DFT results

crystal & symmetry & system & functional & remark & result \\
\hline
C-type yttrium sesquioxide & - & Ca_Y-V_O complex & HSE06 hybrid DFT & - & binding energy (positive if they attract) (Fermi level at mid-gap) 0.94 eV; binding energy (positive if they attract) (Fermi level at the conduction band's bottom) -0.19 eV; binding energy (positive if they attract) (between neutral defects) 4.10 eV \\
monoclinic zirconium(IV) oxide & - & Ca_Zr-Ga_Zr complex & HSE06 hybrid DFT & the host may rearrange around Ca_Zr–Ga_Zr(+1); a lower state of Ca_Zr–Ga_Zr(+1) may be missing; the host may rearrange around Ca_Zr(0); the host may rearrange around Ga_Zr(+2); a level of Ca_Zr–Ga_Zr may be missing & binding energy (positive if they attract) (Fermi level at the host's own trapped hole's level) 1.12 eV \\
ordered Hf₀.₅Zr₀.₅O₂ & #7 & Si_Hf-Ta_Hf complex, an ordered alloy & PBE0 & some electrons of Si_Hf–Ta_Hf(-4) may be the host's own; Si_Hf–Ta_Hf(-4) may not be converged; some electrons of Si_Hf(-2) may be the host's own & binding energy (positive if they attract) (Si_Hf(-2) + Ta_Hf(-2) → Si_Hf–Ta_Hf(-4)) -0.15 eV \\
diamond cubic Si & Fd-3m & Sb on Si's site next to Se on Si's site & HSE06 hybrid DFT & - & binding energy (positive if they attract) (Sb_Si(+1) + Se_Si(+1) → Sb_Si–Se_Si(+2)) -0.25 eV; binding energy (positive if they attract) (Sb_Si(+1) + Se_Si(0) → Sb_Si–Se_Si(+1)) 0.63 eV; binding energy (positive if they attract) (Sb_Si(+1) + Se_Si(0) + e⁻ → Sb_Si–Se_Si(0)) 0.75 eV \\
rutile SnO2 & P42/mnm & vacancy of Sn next to interstitial H & HSE06 hybrid DFT & v_Sn–H_i can rearrange into a lower defect; v_Sn can rearrange into a lower defect & binding energy (positive if they attract) (v_Sn(-3) + H_i(+1) → v_Sn–H_i(-2)) 3.05 eV \\
HfSiO4 & I41/amd & F on O's site next to Si on Hf's site & PBE0 & - & binding energy (positive if they attract) (F_O(+1) + Si_Hf(+1) → F_O–Si_Hf(+2)) 0.78 eV; binding energy (positive if they attract) (F_O(+1) + Si_Hf(0) → F_O–Si_Hf(+1)) 0.99 eV; binding energy (positive if they attract) (F_O(+1) + Si_Hf(-1) → F_O–Si_Hf(0)) 1.57 eV; binding energy (positive if they attract) (F_O(+1) + Si_Hf(-2) → F_O–Si_Hf(-1)) 1.88 eV \\
hafnium(IV) oxide & #29 & Mg_Hf-Si_Hf complex & HSE06 hybrid DFT & some electrons of Mg_Hf–Si_Hf(-4) may be the host's own; Mg_Hf–Si_Hf(-4) may not be converged & binding energy (positive if they attract) (Mg_Hf(-2) + Si_Hf(-2) → Mg_Hf–Si_Hf(-4)) -0.26 eV \\
alpha-quartz silicon(IV) oxide & #154 & S_O-V_O complex & PBE0 & S_O–v_O(+2) has rearranged away from the named sites; S_O–v_O(+2) may not be converged & binding energy (positive if they attract) (S_O(0) + v_O(+2) → S_O–v_O(+2)) 0.87 eV \\
gallium monoarsenide & - & Mg_Ga-O_As complex & HSE06 hybrid DFT & - & binding energy (positive if they attract) (Fermi level at the valence band's top) 1.37 eV; binding energy (positive if they attract) (Fermi level at mid-gap) 1.37 eV; binding energy (positive if they attract) (between neutral defects) 2.41 eV \\
magnesium monoxide & - & V_O-V_O complex & HSE06 hybrid DFT & - & binding energy (positive if they attract) (v_O(+2) + v_O(+2) → v_O–v_O(+4)) -1.42 eV; binding energy (positive if they attract) (v_O(+1) + v_O(+2) → v_O–v_O(+3)) -0.53 eV; binding energy (positive if they attract) (v_O(+1) + v_O(+1) → v_O–v_O(+2)) -0.30 eV; binding energy (positive if they attract) (v_O(0) + v_O(+1) → v_O–v_O(+1)) 0.37 eV; binding energy (positive if they attract) (v_O(0) + v_O(0) → v_O–v_O(0)) 0.11 eV \\
bixbyite scandium sesquioxide & - & Mg_Sc-Mg_Sc complex & HSE06 hybrid DFT & - & binding energy (positive if they attract) (Mg_Sc(0) + Mg_Sc(0) → Mg_Sc–Mg_Sc(0)) 0.98 eV; binding energy (positive if they attract) (Mg_Sc(-1) + Mg_Sc(-1) → Mg_Sc–Mg_Sc(-2)) -0.35 eV \\
3C-carborundum & #216 & C_Si-V_Si complex & r2SCAN meta-GGA & C_Si–v_Si(+1) can rearrange into a lower defect; C_Si–v_Si can rearrange into a lower defect; v_Si(+1) can rearrange into a lower defect; v_Si can rearrange into a lower defect & binding energy (positive if they attract) (C_Si(0) + v_Si(+1) → C_Si–v_Si(+1)) 0.58 eV \\
germanium & - & In_Ge-Fᵢ complex & HSE06 hybrid DFT & - & binding energy (positive if they attract) (Fermi level at the valence band's top) 0.61 eV; binding energy (positive if they attract) (Fermi level at mid-gap) 0.11 eV; binding energy (positive if they attract) (Fermi level at the conduction band's bottom) -0.27 eV; binding energy (positive if they attract) (between neutral defects) 0.85 eV \\
sapphire (aluminum(III) oxide) & - & C_Al-Ti_Al complex & PBE0 & C_Al–Ti_Al(-1) has rearranged away from the named sites & binding energy (positive if they attract) (C_Al(-1) + Ti_Al(0) → C_Al–Ti_Al(-1)) 1.25 eV \\
β-Ga2O3 & C2/m & Ge on Ga's site next to S on O's site & HSE06 hybrid DFT & - & binding energy (positive if they attract) (Ge_Ga(+1) + S_O(+2) → Ge_Ga–S_O(+3)) -0.98 eV; binding energy (positive if they attract) (Ge_Ga(+1) + S_O(0) → Ge_Ga–S_O(+1)) -0.15 eV \\
beta-trisilicon tetranitride & - & V_Si-Oᵢ complex & PBE0 & v_Si–O_i(-4) may not be converged; v_Si–O_i can rearrange into a lower defect; v_Si can rearrange into a lower defect; the host may rearrange around O_i(-2) & binding energy (positive if they attract) (v_Si(-2) + O_i(-2) → v_Si–O_i(-4)) 0.04 eV \\
zinc monoxide & - & Na_Zn-V_Zn complex & HSE06 hybrid DFT & a level of Na_Zn may be missing & binding energy (positive if they attract) (Na_Zn(-1) + v_Zn(-1) → Na_Zn–v_Zn(-2)) -0.03 eV; binding energy (positive if they attract) (Na_Zn(-1) + v_Zn(-2) → Na_Zn–v_Zn(-3)) -0.77 eV \\
indium gallium zinc oxide & #10 & Ga_Zn-Zn_Ga complex, an ordered alloy & PBE0 & - & binding energy (positive if they attract) (Ga_Zn(+1) + Zn_Ga(0) → Ga_Zn–Zn_Ga(+1)) 0.10 eV; binding energy (positive if they attract) (Ga_Zn(+1) + Zn_Ga(-1) → Ga_Zn–Zn_Ga(0)) 0.52 eV \\
bixbyite diindium trioxide & #206 & V_In-Hᵢ complex & PBE0 & the host may rearrange around v_In–H_i(+2); the host may rearrange around v_In(+1) & binding energy (positive if they attract) (v_In(+1) + H_i(+1) → v_In–H_i(+2)) 1.03 eV \\
disilicon dinitride oxide & #36 & N_O-O_N complex & r2SCAN meta-GGA & - & binding energy (positive if they attract) (N_O(0) + O_N(+1) → N_O–O_N(+1)) 0.07 eV; binding energy (positive if they attract) (N_O(-1) + O_N(+1) → N_O–O_N(0)) 1.03 eV; binding energy (positive if they attract) (N_O(-1) + O_N(-1) → N_O–O_N(-2)) 0.09 eV \\
rhombohedral lanthanum aluminium oxide & #167 & N_O-Sr_La complex & HSE06 hybrid DFT & - & binding energy (positive if they attract) (between neutral defects) 1.29 eV \\
C & Fd-3m & O on C's site next to P on C's site & HSE06 hybrid DFT & - & binding energy (positive if they attract) (O_C(+1) + P_C(+1) → O_C–P_C(+2)) -0.32 eV; binding energy (positive if they attract) (O_C(0) + P_C(+1) → O_C–P_C(+1)) 1.12 eV; binding energy (positive if they attract) (O_C(-1) + P_C(+1) → O_C–P_C(0)) 3.09 eV; binding energy (positive if they attract) (O_C(-1) + P_C(0) → O_C–P_C(-1)) 5.28 eV \\
wurtzite AlN & P63mc & Be on Al's site next to a vacancy of Al & HSE06 hybrid DFT & Be_Al–v_Al(+2) can rearrange into a lower defect; the host may rearrange around Be_Al–v_Al(+2); Be_Al–v_Al can rearrange into a lower defect; v_Al can rearrange into a lower defect & binding energy (positive if they attract) (Be_Al(0) + v_Al(+1) + h⁺ → Be_Al–v_Al(+2)) 2.01 eV \\
alpha-quartz germanium(IV) oxide & #152 & P_Ge-V_Ge complex & HSE06 hybrid DFT & P_Ge–v_Ge(-3) may not be converged; P_Ge–v_Ge can rearrange into a lower defect; the host may rearrange around P_Ge(-1); v_Ge(-4) may not be converged; v_Ge can rearrange into a lower defect & binding energy (positive if they attract) (Fermi level at the conduction band's bottom) 2.51 eV \\
2H-moly disulfide & - & Cl_S-V_S complex & HSE06 hybrid DFT & - & binding energy (positive if they attract) (Fermi level at mid-gap) 0.50 eV; binding energy (positive if they attract) (Fermi level at the conduction band's bottom) 0.54 eV; binding energy (positive if they attract) (between neutral defects) 0.67 eV \\